Within r2SCAN, Zr2Ca3O7 [Cmcm] is found to have a magnetic moment of 0.00 μB/formula unit.
Within HSE06, chalcopyrite cadmium germanium diphosphide [I-42d] is found to have a magnetic moment per formula unit of 0.00 μB.